DFT results

compound; symmetry; theory; result
Pd3HfMg2; Cmmm; DFT-r2SCAN; "interband ε2 (3 eV) 8.9; interband ε2 (5 eV) 6.9"
A15 W3Si; -; DFT-r2SCAN; "interband ε2 (3 eV) 24; interband ε2 (5 eV) 15"
CaNi2RhB; P4/mmm; DFT-r2SCAN; "interband ε2 (3 eV) 11; interband ε2 (5 eV) 4.2"
Pd6ScAs; P4/mmm; DFT-r2SCAN; "interband ε2 (3 eV) 16; interband ε2 (5 eV) 8.5"
CuAgSe2; C2/m; DFT-r2SCAN; "interband ε2 (3 eV) 2.9; interband ε2 (5 eV) 9.1"
CoThGe; Cmcm; DFT-r2SCAN; "interband ε2 (3 eV) 15; interband ε2 (5 eV) 8.8"
AuMg2Y; Cmcm; DFT-r2SCAN; "interband ε2 (0.5 eV) 66; interband ε2 (0.75 eV) 47; interband ε2 (1 eV) 34; interband ε2 (1.25 eV) 29; interband ε2 (1.5 eV) 28; interband ε2 (2 eV) 19"
Ir2RhAc4; C2/m; DFT-r2SCAN; "interband ε2 (3 eV) 16; interband ε2 (5 eV) 5.8"